Computed values

MgB12C2 [C2/c] | DFT-r2SCAN | mean phonon frequency (Mg): 273 cm-1 | mean phonon frequency (B): 744 cm-1 | mean phonon frequency (C): 757 cm-1
MgCdCu3Si [P63mc] | DFT-PBEsol | energy of mixing from Mg2Cu3Si and Cd2Cu3Si in the P63/mmc structure: -16.44 meV/atom
Y₂NiRh₃As₄ (yttrium nickel rhodium arsenide) [P4̄m2] | DFT-r2SCAN | states at the Fermi level: 0.58 per eV per atom
LuZrSb (lutetium zirconium antimonide) [I4/mmm] | DFT-r2SCAN | reflectance (450 nm): 41 % | reflectance (550 nm): 42 % | reflectance (633 nm): 41 % | reflectance (650 nm): 41 %
Pm-3m YbHg(110) on P-4m2 AlInP2(100) [zincblende (110)] | r2SCAN+rVV10 (remark: this method failed a lab check: work of separation) | work of separation: 1.56 J/m²
C₁₀H₈BrNO₃ [P2₁] | r2SCAN+rVV10 shifted to the HSE06 gap | refractive index at 589 nm (nearly perpendicular to the bc plane): 1.61 | refractive index at 589 nm (at 3° from c): 1.91 | refractive index at 589 nm (along b): 2.12
MnS₂ (manganese sulfide) [P6₃mc] | r2SCAN+rVV10 | hole mass (in the ab plane): 0.45 m_e | hole mass (along c): 3.6 m_e
Pd5CdP [P4/mmm], (001) surface, ending in PdCd over 2 Pd and, on the other side, ending in 2 Pd over P | DFT-r2SCAN | mean surface energy: 1.37 J/m² | mean tensile surface stress averaged over directions: 1.7 N/m